1. (001)-oriented chromium tetraphosphide surface (C2/c), terminated by 2 P, with Cr beneath: r2SCAN magnetic moment within the atomic spheres of the uppermost Cr atoms 2.61 Bohr magnetons
2. Eu-Pt-In compound EuPt4In (F-43m), (110) surface, terminated by half a plane of Pt, with EuPt2In beneath: r2SCAN magnetic moment within the atomic spheres of the uppermost Eu atoms 6.72 Bohr magnetons
3. ruthenium iridium oxide RuIrO4 (Cmmm), (010) surface, O-terminated, with RuIrO2 beneath: r2SCAN magnetic moment within the atomic spheres of the uppermost Ru atoms 0.46 Bohr magnetons
4. CrSn(PO4)2 (P21/m), (010) surface, ending in 2 O over CrSnP2O4: r2SCAN+U magnetic moment within the atomic spheres of the uppermost Cr atoms 3.04 Bohr magnetons